{"compound": "hexagonal ZrNiGa intermetallic", "space_group": "P-62m, no. 189", "method": "PET-OMat-S (machine-learned potential)", "unit cell volume (9 atoms) [Å³]": 142.3}